DFT results

## AgIn3Sn2Se8 (R3m)
r2SCAN+rVV10 results
unscreened Drude plasma energy: 2.14 eV
minimum unscreened plasma energy over polarizations: 1.76 eV
energy of the lowest-lying plasmon: 15.47 eV
interband threshold energy E_ib: 0.32 eV
solar absorptance α_s (opaque): 72 %
luminous transmittance T_lum for a 10 nm thin film: 59 %